DFT results

| formula | symmetry | theory | result |
|---|---|---|---|
| orthorhombic Y2Sc6SbAs7 | No. 44 | SevenNet-l3i5 (machine-learned potential) | ΔE_f -1.3 eV/atom |
| Ag2Zn3Al3 | C2/m | r2SCAN | hyperbolic bandwidth 0.00 eV; average imaginary part of the interband relative permittivity (800–2500 nm) 56 |